Calculated properties

compound & space group & functional & result \\
\hline
NaBaCo2F7 & Imma & PBE+U & volume of the conventional unit cell (44 atoms) 646.8 Å³ \\
K2CdSbH & P21/m & vdW-DF2 & unit-cell volume (Z = 2) 312.9 Å³ \\